First-principles data

| compound | space group | case | functional | remark | result | experiment |
|---|---|---|---|---|---|---|
| Ag₃Co(CN)₆ | P3̄1m | - | r2SCAN | - | electron eff. mass (ab plane) 2.5 m_0; m_e* along c 0.93 m_0 | - |
| Fe₇Co | P4/mmm | (101)-oriented surface, terminated by half a plane of Fe over 2 Fe and FeCo | r2SCAN | - | Fe surface-atom displacement along the outward normal, referenced to the slab center -0.20 Å | - |
| Cs₄TlSbCl₁₂ | I4₁/amd | (112)-oriented surface, terminated by Cs₂Cl₆ over TlSb | r2SCAN+rVV10 | - | Cl surface-atom displacement along the outward normal, referenced to the slab center 0.00 Å | - |
| Cr₂CoRu | Pmmm | - | r2SCAN | - | Cr-3d N(E_F) per eV per Cr atom 1.10; Co-3d N(E_F) per eV per Co atom 0.86; Ru-4d N(E_F) per eV per Ru atom 1.59 | - |
| RbLiCdS₂ | P3m1 | at the lattice parameters of CsLiCdS₂ | TPSSh | - | calculated band-gap energy 2.37 eV | - |
| Sc₂Se₃ | P2₁/m | - | r2SCAN+rVV10 | - | rigidity modulus 27.9 GPa; Young's modulus E 70.1 GPa; negative ratio of transverse to axial strain 0.26; ρ_calc 4.47 g/cm3; bulk modulus 47.0 GPa; universal anisotropy index (5G_V/G_R + K_V/K_R − 6) 0.57 | Sc2Se3 (Sc2S3 type, orthorhombic, Fddd): density 4.55 g/cm³ (298 K) |
| Ru₂InP | Pmmn | - | r2SCAN | - | bulk modulus K 170 GPa | - |
| ZrRhAl | Pnma | - | r2SCAN | - | C11 205 GPa; C12 123 GPa; C13 112 GPa; C22 220 GPa; C23 119 GPa; C33 255 GPa | - |
| La₂Mg₄RuPt | Amm2 | - | r2SCAN | - | L* value 78; colour parameter a* 0.00; CIELAB b* -1; C* (CIELAB color) 1 | - |
| Sc₂TiRh₅B₂ | P4/mbm | - | r2SCAN | - | rigidity modulus 107 GPa; Young's modulus E 274 GPa; negative ratio of transverse to axial strain 0.29; ρ_calc 8.36 g/cm3; bulk modulus 215 GPa; universal anisotropy index (5G_V/G_R + K_V/K_R − 6) 0.03 | - |
| SbSeS | Cm | - | rVV10 | doubtful | hole effective mass (harmonic mean over directions) 0.608 m_0 | - |
| cubic CoSe2 | Pa-3 | - | r2SCAN | - | Co-3d N(E_F) per eV per Co atom 0.33; Se-4p N(E_F) per eV per Se atom 0.21 | - |
| SrPd3Sb | Imma | - | r2SCAN | - | L* value 76; colour parameter a* 2; CIELAB b* 1; C* (CIELAB color) 2 | - |
| SrGeSe3 | C2/m | - | r2SCAN+rVV10 | - | NN Ge–Se separation 2.31 Å; NN Sr–Se separation 3.17 Å | - |
| cubic Sc₂O₃ | - | Mg replacing Sc, Wyckoff position 24d at (0.29, 0, 0.25) | r2SCAN with HSE06 band edges | - | number of singly occupied orbitals in the +1 charge state 0.00; number of singly occupied orbitals in the 0 charge state 1; number of singly occupied orbitals in the -1 charge state 0.00 | - |
| LaPdSn₂ | Cmcm | - | PBEsol | - | calculated band-gap energy 0.00 eV | - |
| I-42d AgInS2(110) on I-42d CuGaSe2(110) | - | - | r2SCAN+rVV10 | - | separation work 1.17 J m-2; shortest interatomic distance across the interface 2.26 Å; interface dipole 0.13 eV | - |
| anatase TiO2 | I41/amd | N on O's site next to Y on Ti's site | r2SCAN | - | E_rel (lowest found at r = 3.87 Å, q = -2, zero at the nearest pair) -0.36 eV; E_rel (lowest found at r = 4.24 Å, q = -2, zero at the nearest pair) -0.38 eV; E_rel (lowest found at r = 4.27 Å, q = -2, zero at the nearest pair) -0.37 eV | - |
| NbRu₅RhAl₅ | I4̄m2 | - | SevenNet-l3i5 (machine-learned potential) | - | G_VRH 70.71 GPa; E_VRH 190.5 GPa; elastic constant C11 305.1 GPa; elastic constant C12 152.3 GPa; elastic constant C13 162.5 GPa; elastic constant C33 300.9 GPa | - |
| ZnCoTe₂O₆ | P2₁/c | - | PBEsol | - | G_VRH 51.41 GPa; E_VRH 133.7 GPa; maximum zone-centre vibrational frequency of the computational cell 645.5 cm^-1; highest spin moment of any atom 2.479 Bohr magnetons; excess enthalpy over a mechanical mixture of Pnma CoTeO₃ and Pnma ZnTeO₃ 2.389 meV atom⁻¹; Hill-averaged Poisson ratio 0.300 | - |
| HgCr₂(P₂O₇)₂ | P1̄ | - | r2SCAN+U | - | volume per atom 12.0 Å3/atom | - |
| Pb₁₀O₄(BO₃)₃I₃ | Cc | - | r2SCAN + SOC | - | r2SCAN gap with SOC 2.50 eV | - |
| Pt₅Cd | Cmmm | - | HSE06 | - | calculated band-gap energy 0.00 eV | - |
| rock-salt AgBr | - | - | r2SCAN | - | upper limit of the phonon spectrum 130 cm^-1; highest LO phonon frequency at Γ 127 cm^-1; average phonon frequency 75 cm^-1; Θ_D from the first moment of the phonon DOS 144 K; widest gap in the phonon density of states 0 cm^-1; zero-point energy correction 13.9 meV atom⁻¹ | zone-centre LO phonon 17 meV, or 137 cm⁻¹, Debye temperature 144 K |